DFT results

[DFT (r2SCAN)] Mg3BN3 (magnesium boron nitride) (space group P6_3/mmc, No. 194), (10-10) facet, top layer Mg2N, then Mg2B2N4, from the bulk band edges: surface EA = 2.23 eV
[hybrid DFT (HSE06)] corderoite (Hg3S2Cl2), (100) facet, top layer a half layer of Cl, then a half layer of Hg, a half layer of Cl and Hg, from the bulk band edges: surface EA = 4.54 eV
[HISS] La2FeAlO6 (100) (space group I4/m, No. 87), 10.8 Å film (remark: not the ground state): surface EA = 2.86 eV
[hybrid DFT (HSE06)] Cu2AlBS4 (110) (space group I-4, No. 82), top layer S, then CuAl, from the bulk band edges: surface EA = 3.25 eV
[r2SCAN+U] columbite-type nickel metavanadate (100), top layer O, then V, from the bulk band edges: surface EA = 5.66 eV
[hybrid DFT (HSE06)] Sr4As2O (101) (space group I4/mmm, No. 139), top layer Sr, then As, from the bulk band edges: surface EA = 1.02 eV
[r2SCAN+rVV10] NaAlI4 (sodium tetraiodoaluminate) (space group Pnma, No. 62), (010) facet, top layer a half layer of I, then NaAlI2, from the bulk band edges: surface EA = 2.89 eV
[hybrid DFT (HSE06)] layered perovskite NaLaTiO4 (102), top layer Na, then O, from the bulk band edges: surface EA = 1.86 eV
[hybrid DFT (HSE06)] CsKMo3O10 (space group P-1), (010) surface, ending in K over O, from the bulk band edges: surface EA = 1.88 eV
[r2SCAN+rVV10] Al2Te2Se (110) (space group Imm2, No. 44), top layer Te, then Al, from the bulk band edges: surface EA = 3.72 eV
[r2SCAN+U] Y2MgVO6 (001) (space group P2_1/c, No. 14), top layer 2 O, then MgV, from the bulk band edges: surface EA = 3.64 eV
[r2SCAN+rVV10] RbCeTe2 (10-11) (space group R-3m, No. 166), top layer a half layer of Rb, then Te, from the bulk band edges: surface EA = 2.66 eV
[DFT (r2SCAN)] Ba3Si4 (space group P42/mnm), (001) surface, ending in half a plane of Ba over Ba, from the bulk band edges: surface EA = 2.41 eV
[hybrid DFT (HSE06)] Cs2Mn3Te4 (001) (space group Ibam, No. 72), top layer a half layer of Cs, then 2 Te, from the bulk band edges: surface EA = 0.08 eV
[HSE12] In3Ga3SSe5, sheet: EA = 3.79 eV
[hybrid DFT (HSE06)] C20H12FeN8Pd (001) (space group P-1, No. 2), top layer 2 H, then N, from the bulk band edges: surface EA = 2.90 eV